DFT results

Mg<sub>6</sub>NbO<sub>8</sub> (Pmma, orthorhombic), gap: G0W0, wavelength: 589, thickness: 500 by r²SCAN with independent particles and G0W0's gap, at long wavelengths -> static refractive index in the independent-particle approximation 1.85, long-wavelength birefringence in the independent-particle approximation 0.226